Computed values

When ZnNi3 (Pm-3m) is calculated with DFT-r2SCAN, the average Bader volume of Ni is 11.2 Å³ and the average Bader volume of Zn is 10.4 Å³. When BaPdAgSb2 (P4/nmm) is calculated with r2SCAN+rVV10, the average Bader volume of Ba is 26.9 Å³, the average Bader volume of Pd is 22.1 Å³, the average Bader volume of Ag is 22.5 Å³ and the average Bader volume of Sb is 28.2 Å³. We ran r2SCAN+rVV10 on K3LaP2S8 (P21/c) and found that its average Bader volume of K is 21.8 Å³, its average Bader volume of La is 20.6 Å³, its average Bader volume of P is 9.8 Å³ and its average Bader volume of S is 32.1 Å³. We ran r2SCAN+rVV10 on C10H24AlNO (P-1) and found that its average Bader volume of N is 10.5 Å³, its average Bader volume of H is 6.9 Å³, its average Bader volume of Al is 5.0 Å³, its average Bader volume of C is 9.6 Å³ and its average Bader volume of O is 13.5 Å³. We ran r2SCAN+rVV10 on YbGeTe3 (P-31m) and found that its average Bader volume of Yb is 17.1 Å³, its average Bader volume of Ge is 19.8 Å³ and its average Bader volume of Te is 41.8 Å³. We ran DFT-r2SCAN on Ti2Sc4N3S3 (C2/c) and found that its average Bader volume of Sc is 9.4 Å³, its average Bader volume of Ti is 9.5 Å³, its average Bader volume of N is 14.0 Å³ and its average Bader volume of S is 21.2 Å³. We ran DFT-r2SCAN on Sn5Pt2Ca5 (C2/m) and found that its average Bader volume of Ca is 14.8 Å³, its average Bader volume of Pt is 30.4 Å³ and its average Bader volume of Sn is 34.8 Å³. We ran DFT-r2SCAN on Hg3Rb5F12 (P-62m) and found that its average Bader volume of Rb is 25.0 Å³, its average Bader volume of Hg is 18.7 Å³ and its average Bader volume of F is 16.2 Å³. We ran DFT-r2SCAN on Sn3AgLa5 (P6_3/mcm) and found that its average Bader volume of La is 26.2 Å³, its average Bader volume of Ag is 28.4 Å³ and its average Bader volume of Sn is 42.4 Å³. We ran r2SCAN+rVV10 on Pa3ScNa4Te8 (R-3m) and found that its average Bader volume of Na is 9.9 Å³, its average Bader volume of Sc is 12.5 Å³, its average Bader volume of Pa is 24.3 Å³ and its average Bader volume of Te is 45.8 Å³. When thortveitite-type manganese(II) pyrophosphate (C2/m) is calculated with r2SCAN+U, the average Bader volume of Mn is 10.6 Å³, the average Bader volume of P is 2.7 Å³ and the average Bader volume of O is 14.3 Å³. We ran r2SCAN+rVV10 on InCaRbCl4 (I4mm) and found that its average Bader volume of Rb is 28.9 Å³, its average Bader volume of Ca is 12.4 Å³, its average Bader volume of In is 35.6 Å³ and its average Bader volume of Cl is 35.1 Å³.